{"compound": "cubic ZnTe", "system": "Al_{Zn}-P_{Te} pair", "method": "DFT (r2SCAN)", "E_rel (lowest found at r = 5.07 Å, q = 0, zero at the nearest pair) [eV]": 0.28}
{"compound": "monoclinic HfO2", "space_group": "P21/c", "system": "C_{O}-W_{Hf} pair", "method": "DFT (r2SCAN)", "remark": "C_O–W_Hf can rearrange into a lower defect", "E_rel (lowest found at r = 4.87 Å, q = 0, zero at the nearest pair) [eV]": 3.57, "E_rel (lowest found at r = 4.98 Å, q = 0, zero at the nearest pair) [eV]": 3.62}
{"compound": "cubic Y2O3", "space_group": "Ia-3", "system": "vacancy of O next to a vacancy of O", "method": "DFT (r2SCAN)", "E_rel (lowest found at r = 3.93 Å, q = +4, zero at the nearest pair) [eV]": 0.11, "E_rel (lowest found at r = 4.55 Å, q = +4, zero at the nearest pair) [eV]": 0.66, "E_rel (lowest found at r = 4.67 Å, q = +4, zero at the nearest pair) [eV]": -0.04, "E_rel (lowest found at r = 4.87 Å, q = +4, zero at the nearest pair) [eV]": -0.25}
{"compound": "wurtzite GaN", "space_group": "P63mc", "system": "Cd_{Ga}-Cd_{Ga} pair", "method": "DFT (r2SCAN)", "E_rel (lowest found at r = 4.5 Å, q = -2, zero at the nearest pair) [eV]": -0.28}
{"compound": "wurtzite AlN", "system": "S_{N}-Ti_{Al} pair", "method": "DFT (r2SCAN)", "E_rel (lowest found at r = 3.08 Å, q = +2, zero at the nearest pair) [eV]": -0.02, "E_rel (lowest found at r = 3.64 Å, q = +2, zero at the nearest pair) [eV]": -0.06, "E_rel (lowest found at r = 4.37 Å, q = +2, zero at the nearest pair) [eV]": -0.06}
{"compound": "diamond cubic Si", "space_group": "Fd-3m", "system": "Al_{Si}-Te_{Si} pair", "method": "DFT (r2SCAN)", "E_rel (lowest found at r = 3.85 Å, q = +1, zero at the nearest pair) [eV]": 0.67, "E_rel (lowest found at r = 4.52 Å, q = +1, zero at the nearest pair) [eV]": 0.74, "E_rel (lowest found at r = 5.45 Å, q = +1, zero at the nearest pair) [eV]": 0.83}
{"compound": "2H-WS2", "space_group": "P63/mmc", "system": "v_{S}-v_{S} pair", "method": "DFT (r2SCAN)", "E_rel (lowest found at r = 4.44 Å, q = 0, zero at the nearest pair) [eV]": 0.34, "E_rel (lowest found at r = 4.74 Å, q = 0, zero at the nearest pair) [eV]": 0.23}
{"compound": "2H-MoS2", "space_group": "P63/mmc", "system": "Cl_{S}-Ti_{Mo} pair", "method": "DFT (r2SCAN)", "E_rel (lowest found at r = 3.98 Å, q = -1, zero at the nearest pair) [eV]": 0.56, "E_rel (lowest found at r = 4.61 Å, q = -1, zero at the nearest pair) [eV]": 0.98, "E_rel (lowest found at r = 5.08 Å, q = -1, zero at the nearest pair) [eV]": 0.58}
{"compound": "cassiterite (SnO2)", "system": "Ga_{Sn}-Zn_{Sn} pair", "method": "DFT (r2SCAN)", "E_rel (lowest found at r = 4.76 Å, q = -3, zero at the nearest pair) [eV]": -0.25}
{"compound": "monoclinic ZrO2", "system": "C_{O}-Y_{Zr} pair", "method": "DFT (r2SCAN)", "E_rel (lowest found at r = 3.88 Å, q = -3, zero at the nearest pair) [eV]": -0.49, "E_rel (lowest found at r = 4.05 Å, q = -3, zero at the nearest pair) [eV]": -0.45, "E_rel (lowest found at r = 4.27 Å, q = -3, zero at the nearest pair) [eV]": -0.45, "E_rel (lowest found at r = 4.4 Å, q = -3, zero at the nearest pair) [eV]": -0.49, "E_rel (lowest found at r = 4.47 Å, q = -3, zero at the nearest pair) [eV]": -0.43, "E_rel (lowest found at r = 4.52 Å, q = -3, zero at the nearest pair) [eV]": -0.31}